First-principles data

Q: What does r2SCAN+rVV10 give for Ag(111) on a litharge-structured PbO(001) substrate?
A: The spacing is 2.86 Å.

Q: What does PET-OMat-S (machine-learned potential) give for trigonal Cd<sub>2</sub>Zn<sub>2</sub>Se<sub>3</sub>Te (space group No. 156)?
A: The shear modulus (Hill average) is 17.64 GPa, the Young's modulus (Hill average) is 46.76 GPa, the elastic constant C11 is 65.09 GPa, the elastic constant C12 is 33.11 GPa, the elastic constant C13 is 30.28 GPa and the elastic constant C33 is 86.85 GPa.

Q: What does r2SCAN+rVV10 give for EuPo (space group Fm-3m)?
A: The magnetisation is 1.10 T and the spin polarisation at Fermi level is 100 %.

Q: What does HSEsol+SOC give for monoclinic SnSi<sub>3</sub>Ge<sub>2</sub>N<sub>8</sub> (space group No. 6) (remark: doubtful)?
A: The hole mass (harmonic mean over directions) is 1.287 m_e.

Task: estimate the r²SCAN result for Li₃AlBi₂ (space group Ibam, orthorhombic) (remark: may be too low, without LO-TO splitting).
Answer: highest phonon frequency 371 cm-1

Q: What does GGA-PBEsol give for Cs5Ca10Br2Cl2F21 (space group C2)?
A: The formation energy is -3.4 eV/atom.

Q: What does r2SCAN+rVV10 give for orthorhombic Rb<sub>2</sub>NaAlAs<sub>2</sub> (space group No. 72)?
A: The electron density of states mass is 0.18 m_e, the effective density of conduction states at 300 K is 1.9e+18 per cm³, the distance to the next conduction band is 0.62 eV, the hole mass is 2.0 m_e, the hole density of states mass is 4.2 m_e and the effective density of valence states at 300 K is 2.2e+20 per cm³.

Task: estimate the r2SCAN+SOC result for electrons as charge carriers in monoclinic SbO(AsO<sub>4</sub>) (space group No. 15).
Answer: highest power factor over relaxation time (300 K) 2.7 ×10¹⁰ W/(m K² s), highest power factor over relaxation time (600 K) 7.5 ×10¹⁰ W/(m K² s) and highest power factor over relaxation time (900 K) 13 ×10¹⁰ W/(m K² s)

Task: estimate the r²SCAN result for a neutral tantalum vacancy defect (Vac<sub>Ta</sub>) in M'-LuTaO<sub>4</sub> (Ta-rich regime).
Answer: formation energy 14.8 eV

Task: estimate the r²SCAN result for orthorhombic SrLaCuSi<sub>3</sub> (space group No. 69).
Answer: interband ε2 (0.5 eV) 20, interband ε2 (0.75 eV) 17, interband ε2 (1 eV) 13, interband ε2 (1.25 eV) 14, interband ε2 (1.5 eV) 15 and interband ε2 (2 eV) 16

Q: What does HSE06 give for tetragonal Pd<sub>3</sub>Al (space group No. 139) (remark: doubtful: it includes the strain energy of another functional's geometry)?
A: The formation energy is -0.8 eV/atom.

Q: What does PET-MAD-S 1.6 (machine-learned potential) give for monoclinic ZnCdHg<sub>4</sub>S<sub>2</sub>Se<sub>4</sub> (space group No. 8) (+3% (100) biaxial strain)?
A: The volume is 28 Å³/atom.

Q: What does PBEsol+DMFT give for trigonal TiAgB (space group No. 164)?
A: The largest lasting moment of a d shell in the paramagnet is 0.113 μB, the largest instantaneous moment of a d shell is 1.593 μB and the mass enhancement of the quasiparticles is 1.116.

Task: estimate the r2SCAN+U result for monoclinic Mn<sub>3</sub>OF<sub>5</sub> (space group No. 12).
Answer: mean phonon frequency (Mn) 226 cm-1, mean phonon frequency (O) 407 cm-1 and mean phonon frequency (F) 266 cm-1

Q: What does r2SCAN+rVV10 give for orthorhombic KAuSe<sub>5</sub> (space group No. 72)?
A: The electron density of states mass is 2.0 m_e, the effective density of conduction states at 300 K is 6.9e+19 per cm³, the distance to the next conduction band is 0.09 eV, the hole mass is 2.1 m_e, the hole density of states mass is 3.0 m_e and the effective density of valence states at 300 K is 1.3e+20 per cm³.

Task: estimate the r2SCAN+rVV10 result for orthorhombic Ni<sub>2</sub>Cu<sub>3</sub>Bi<sub>3</sub> (space group No. 63).
Answer: density 11.26 g/cm³, energy above competing phases 197 meV/atom, cohesive energy 3.54 eV/atom and states at Fermi level 0.47 per eV per atom